Computed values

compound; symmetry; functional; result
TiMoNi; No. 107; r²SCAN+rVV10; "cell volume (6 atoms) 82.95 Å³; volume per atom 13.83 Å³"
ordered Cs0.5Rb0.5F2; No. 65; r²SCAN; "cell volume 239.7 Å³; number of atoms in the cell 12"
FeGaRh2O6; No. 187; r²SCAN+U; cell volume (Z = 1) 106.5 Å³
YBi2Mn3O11; No. 201; HSE; "cell volume 735.8 Å³; number of formula units Z 4; volume per atom 10.82 Å³"
AuZn4Al5; No. 8; GGA-PBEsol; "cell volume (Z = 2) 338.9 Å³; volume per atom 16.94 Å³"
SnSi7; P-4m2; SevenNet-0 (machine-learned potential); "cell volume 174.0 Å³; number of formula units Z 1"
ScTaO4; Cmmm; MACE-MPA-0 (machine-learned potential); cell volume (Z = 2) 146.0 Å³
TiRhAs; No. 216; optB88-vdW; "cell volume 207.7 Å³; number of formula units Z 4"
Tm2AlB6; Pbam; r²SCAN; cell volume (Z = 4) 374.4 Å³
MgZnO2; No. 166; MACE-MPA-0+D3(BJ) (machine-learned potential); "cell volume (hexagonal axes) 115.5 Å³; number of formula units Z 3"
ordered PbS0.2Se0.8; No. 12; r²SCAN; "cell volume 578.1 Å³; number of atoms in the cell 20"
AlSiCN; P3m1; GGA-PBEsol; "cell volume 41.68 Å³; number of formula units Z 1"
Nb4C2SbP; P-6m2; r²SCAN; "cell volume 118.2 Å³; number of formula units Z 1; volume per atom 14.78 Å³"
GeSc2S2Te2; No. 25; PET-OMat-S (machine-learned potential); "cell volume 359.8 Å³; number of formula units Z 2"
LaRh2B2N; No. 139; HSE; "cell volume 148.9 Å³; number of formula units Z 2"
Li2SiSe3; No. 44; SevenNet-0 (machine-learned potential); cell volume (Z = 2) 281.8 Å³
ThCr2Si2-type NdCo2P2; -; SevenNet-0 (machine-learned potential); "cell volume 148.4 Å³; number of atoms in the cell 10; volume per atom 14.84 Å³"
Ho2O2Se; No. 164; GGA-PBEsol; "cell volume 83.82 Å³; number of formula units Z 1; volume per atom 16.76 Å³"
Ca2AlSi3H2; No. 115; r²SCAN; cell volume (Z = 1) 133.0 Å³
ordered K0.75Na0.25Au2; No. 156; PET-MAD-S 1.6 (machine-learned potential); "cell volume 267.3 Å³; number of atoms in the cell 12"
Hf2B2N; R-3m; r²SCAN; "cell volume (hexagonal axes) 159.3 Å³; number of formula units Z 3; volume per atom 10.62 Å³"
ZnVGe; No. 129; BLYP; cell volume (Z = 2) 96.72 Å³
FeSbAs; No. 31; r²SCAN; "cell volume 104.4 Å³; number of formula units Z 2"
Li2CdSnBr6; No. 146; GGA-PBEsol; "cell volume (hexagonal axes, Z = 3) 801.1 Å³; volume per atom 26.70 Å³"